Computed values

KBaAs in P-62m
functional: DFT-HSE06
volume of the unit cell: 315.7 Å³
number of formula units Z: 3
volume per atom: 35.08 Å³

Sn2Se3 in R-3m
functional: SCAN+rVV10
unit-cell volume (hexagonal axes): 393.2 Å³
number of formula units Z: 3

Hf4Si3Ge in P2/m
functional: rev-vdW-DF2
remark: doubtful
volume of the unit cell: 144.2 Å³
number of atoms in the cell: 8

CaB2SnO6 in R-3c
functional: HISS+SOC
unit cell volume (hexagonal axes, Z = 6): 657.8 Å³

Ba2FeTl2O6 in I4/mmm
functional: PBE+U
unit cell volume: 367.4 Å³
number of atoms in the cell: 22
volume per atom: 16.70 Å³

TaNb2B2 in P4/mbm
functional: DFT-r2SCAN
unit cell volume: 126.7 Å³
number of atoms in the cell: 10
volume per atom: 12.67 Å³

PbThN in P4/nmm
functional: DFT-HSE06
unit cell volume: 142.3 Å³
number of atoms in the cell: 6

FePb2 in Fmmm
functional: HISS
volume of the unit cell (24 atoms): 571.2 Å³

In4As3Sb in I-42m
functional: MACE-MPA-0 (machine-learned potential)
conventional cell volume: 500.2 Å³
number of formula units Z: 2
volume per atom: 31.26 Å³

TiIn2Sn in P4/mmm
functional: DFT-r2SCAN
cell volume: 93.08 Å³
number of atoms in the cell: 4

Pd2AuCu4 in Cmcm
functional: SevenNet-0 (machine-learned potential)
remark: doubtful: it relaxed to a cell whose proportions differ from the given one's by over 8%
cell volume V (Z = 4): 387.5 Å³
volume per atom: 13.84 Å³

Li5TaS4Br2 in Amm2
functional: DFT-r2SCAN
unit-cell volume: 511.4 Å³
number of atoms in the cell: 24

Ti2In in I4/mmm
functional: DFT (LDA)
volume of the unit cell: 104.5 Å³
number of formula units Z: 2
volume per atom: 17.41 Å³

ScCuRhSi2 in I-4m2
functional: AM05
unit cell volume (10 atoms): 146.7 Å³
volume per atom: 14.67 Å³

Ca2Mg2ThGe3O12 in I-42d
functional: DFT-r2SCAN
volume of the conventional unit cell: 1934 Å³
number of formula units Z: 8

Ca2ZnO3 in Immm
functional: DFT-PBE
unit cell volume: 153.7 Å³
number of atoms in the cell: 12

HfTaAl6 in P4/mmm
functional: DFT-r2SCAN
cell volume V: 130.5 Å³
number of formula units Z: 1
volume per atom: 16.31 Å³

Ba3TiS4O in R3m
functional: DFT-r2SCAN
unit cell volume (hexagonal axes, 27 atoms): 798.5 Å³

KAcNb2O7 in Cmc21
functional: DFT-r2SCAN
unit-cell volume (44 atoms): 603.2 Å³

Nb4SiGe3Se4 in I-42m
functional: rVV10
cell volume V: 474.7 Å³
number of formula units Z: 2

Au3Cu in Pmmn
functional: DFT-PBEsol
cell volume V (8 atoms): 125.8 Å³

V2GaC in P63/mmc
functional: DFT-PBEsol
volume of the unit cell: 92.72 Å³
number of atoms in the cell: 8

CuPO4 in Cc
functional: r2SCAN+rVV10
unit cell volume: 273.6 Å³
number of atoms in the cell: 24
volume per atom: 11.40 Å³

HfTi4Se10 in P-3m1
functional: PBE+D3(BJ)
volume of the unit cell: 317.8 Å³
number of formula units Z: 1